Calculated properties

Task: estimate the r2SCAN+rVV10 result for the (001) HgSnS surface (P2₁/m) (outermost layer Hg, subsurface S).
Answer: surface energy σ 0.27 J/m^2

Q: What does r²SCAN give for Mn4ScN5 (Immm)?
A: The G is 124 GPa and the Young's modulus E is 308 GPa.

Task: estimate the r2SCAN+U result for Gd-211 (Gd211).
Answer: net magnetic moment μ 0.00 μB/atom

Task: estimate the r²SCAN result for Tb₅Mg₂₄ (I-43m).
Answer: density of states at the Fermi energy 0.61 per eV per atom

Q: What does DFT-LDA give for SrHfF₆ (Fm-3m)?
A: The average ε∞ is 1.897, the long-wavelength refractive index n∞ averaged over polarisation directions is 1.377 and the Δn (ne − no) is 0.000.

Q: What does GGA-PBEsol give for TaPt₂ (Fd-3m)?
A: The bulk modulus B is 283 GPa.

Task: estimate the r²SCAN result for Sr2SnMoO6 (P21/c).
Answer: EFG tensor eigenvalue Vzz for Mo -9.74 ×10²¹ V/m², ηQ(Mo) 0.12, absolute value of eQV_zz/h at the molybdenum nucleus 5.18 MHz and highest-frequency Mo NQR line 1.55 MHz

Task: estimate the HSE06+D3(BJ) result for Bi₄TeSeS (R-3m) (m/n superlattice, m = 2, n = 2).
Answer: V/N 29.2 Å³/atom

Task: estimate the r²SCAN result for Hf₄ZrGa (C2/m).
Answer: electron occupation of the 5d subshell per hafnium atom 3.0, occupied Hf 5d band center relative to the Fermi level -1.57 eV, electron occupation of the 4d subshell per zirconium atom 3.2, occupied Zr 4d band center relative to the Fermi level -1.48 eV, electron occupation of the 4s subshell per gallium atom 1.1 and occupied Ga 4s band center relative to the Fermi level -6.83 eV

Q: What does r²SCAN give for Mg2InSbN4 (Pmn21) (at 300 K)?
A: The cubic anharmonicity of the forces at classical thermal amplitudes as a percentage of the harmonic term is 16, the percentage share of four-phonon interactions in the scattering of heat-conducting phonons is 4 and the tunnelling contribution as a percentage of thermal conductivity is 0.00.

Q: What does r²SCAN give for Pt₃Sn₄ (C2/m)?
A: The enthalpy of formation is -0.47 eV per atom.

Q: What does r²SCAN give for La2Ru2Zn3 (C2/m)?
A: The unscreened Drude plasma energy is 2.83 eV, the lowest principal unscreened plasma frequency is 2.09 eV, the lowest bulk plasmon energy is 12.44 eV, the fraction of incident sunlight absorbed by an opaque specimen is 43 %, the fraction of daylight transmitted by a 10-nm-thick film is 24 % and the spectral width of the indefinite-permittivity range is 0.00 eV.

Task: estimate the r2SCAN+rVV10 result for SnCl₂·2H₂O (P2₁/c).
Answer: r.m.s. amplitude of vibration of hydrogen parallel to the a axis at 298 K 0.208 angstrom, root-mean-square displacement of hydrogen atoms along b at 298 K 0.194 angstrom, √⟨u_c²⟩ of H at 298 K 0.210 angstrom, r.m.s. amplitude of vibration of chlorine parallel to the a axis at 298 K 0.174 angstrom, root-mean-square displacement of chlorine atoms along b at 298 K 0.157 angstrom and √⟨u_c²⟩ of Cl at 298 K 0.157 angstrom

Task: estimate the r²SCAN result for MnMo₂S₄ (C2/m).
Answer: hull distance 40 meV per atom, cohesive energy 4.67 eV per atom and mass density 5.20 g cm⁻³

Task: estimate the r²SCAN result for Sc₃Zr₂Sb₃ (P6₃/mcm).
Answer: optical dielectric constant (real part, 633 nm) 3.8 and ε2 at 633 nm 13

Q: What does HSE06+BSE give for Sc₂VPO₈ (P2/c) (m/n superlattice, m = 2, n = 2)?
A: The lowest direct exciton binding energy is 1.011 eV and the n_BSE(589 nm) is 2.133.